When CrAu5 (Cmmm) is calculated with r²SCAN, the N(EF) including spin-orbit coupling is 0.26 per eV per atom.

When Pd2ZnIn (P4/mmm) is calculated with r²SCAN, the real part of the dielectric function at 633 nm is -4.9 and the imaginary part of the dielectric function at 633 nm is 6.1.

We ran r²SCAN on CaCd3(CO3)4 (R32) and found that its computed VBM–CBM gap is 3.77 eV.

When Rb3NaPa3Se8 (R-3m) is calculated with r2SCAN+rVV10, the energy above hull (E_hull) is 48 meV/atom, the cohesive energy per atom is 4.64 eV per atom, the crystal density is 5.38 g/cm3 and the E_form (SOC) is -1.584 eV per atom.

We ran r²SCAN on SnNb6S8 (P-3) and found that its average interband dielectric loss factor ε″ over the 800–2500 nm band is 14.

We ran r²SCAN on BaBe2(PO4)2 (P-3m1) and found that its average Bader volume of Ba is 24.6 Å3, its average Bader volume of Be is 1.3 Å3, its average Bader volume of P is 2.7 Å3 and its average Bader volume of O is 15.6 Å3.

When SnP2O7 (P21/c) (at a temperature of 600 K) is calculated with r²SCAN, the median mean free path Λ of thermal energy carriers is 2.5 nm, the median group velocity vg of the heat carriers is 2.6 km s⁻¹ and the median phonon scattering time for heat-carrying modes is 1.1 ps.

We ran r2SCAN+rVV10 on ZnSbP (Pna21) (non-spin-polarized) and found that its crystal density is 4.84 g/cm3 and its cohesive energy per atom is 2.81 eV per atom.